Computed values

| Formula | Symmetry | System | Method | Remark | Result |
|---|---|---|---|---|---|
| alpha-quartz silicon dioxide | - | lithium at an interstitial site adjacent to aluminum incorporated on the silicon sublattice | HSE06 hybrid DFT | some electrons of Al_Si–Li_i(-2) may be the host's own; the host may rearrange around Li_i(-1) | binding energy E_b for E_F at the CBM (isolated defects minus complex) -0.47 eV |
| Sr4GeS5 | I4 | - | r²SCAN+rVV10 shifted to the HSE06 gap | - | RI at 589 nm (polarization ⊥ c) 2.44; index of refraction along c at a wavelength of 589 nm 2.37 |
| Au2YSr | #123 | - | r2SCAN meta-GGA | - | ε_2^inter(3 eV) 10; ε_2^inter(5 eV) 5.8 |
| IrRuSrO6 | #149 | - | r2SCAN meta-GGA | - | abs(m_spin) on Ru (SOC) 1.24 Bohr magnetons; abs(m_spin) on Ir (SOC) 0.54 Bohr magnetons |
| GaIn4As3Sb2 | #160 | external pressure of 1.5 GPa | N12 | - | frequency of the lowest Γ-point optical mode (negative values denote imaginary frequencies) 24.38 1/cm |
| Hg3CdTe4 | #121 | under biaxial strain of +2% in the (100) plane | GGA-PBEsol | - | strain energy 3.054 meV atom⁻¹; average in-plane stress (σ_xx + σ_yy)/2 (tensile > 0) 0.723 GPa |
| AuPt3Sr2Sb4 | #115 | - | r2SCAN meta-GGA | - | average Bader charge of Sr 1.46 e; average Bader charge of Pt -1.10 e; average Bader charge of Au -0.66 e; average Bader charge of Sb 0.26 e |
| C15H13N3 | #4 | - | r²SCAN+rVV10 | - | number of 2p electrons per carbon atom in filled states 2.9; VBM-referenced center of mass of the occupied C 2p partial DOS -4.55 eV; number of 1s electrons per hydrogen atom in filled states 0.7; VBM-referenced center of mass of the occupied H 1s partial DOS -5.60 eV; number of 2p electrons per nitrogen atom in filled states 3.1; VBM-referenced center of mass of the occupied N 2p partial DOS -4.40 eV |
| tetragonal strontium magnesium tungstate | - | hydrogen at an interstitial site | r²SCAN with HSE06 band edges | further charges may be stable | number of singly occupied orbitals in the +1 charge state 0.00; number of singly occupied orbitals in the 0 charge state 1 |
| Ni2Mo2Cl11 | P-1 | - | r²SCAN+U+rVV10 | - | crystallographic density D_x 3.19 g/cc; energy above the convex hull of competing phases 37 meV atom⁻¹ |
| CrTl2NaBr6 | #14 | - | r²SCAN+U+rVV10 | - | E_above_hull 20 meV atom⁻¹; crystallographic density D_x 5.50 g/cc; SOC-corrected formation energy -1.090 eV per atom |
| InAg3F8 | #1 | - | r2SCAN meta-GGA | - | stiffness matrix element C24 0.0 GPa; stiffness matrix element C25 -1.4 GPa; stiffness matrix element C26 -1.5 GPa; stiffness matrix element C34 -0.8 GPa; stiffness matrix element C35 1.4 GPa; stiffness matrix element C36 1.2 GPa |